Simulation summary

Cu3SbS4 [Amm2, No. 38], Imm2 configuration; SevenNet-l3i5 (machine-learned potential) (remark: doubtful: a label or description may not fit the structure that was computed); formation energy: -0.17 eV atom⁻¹; vs expt.: Cu3SbS4 (I-42m): formation enthalpy = -200 kJ/mol, or -0.259 eV/atom (298 K, EMF)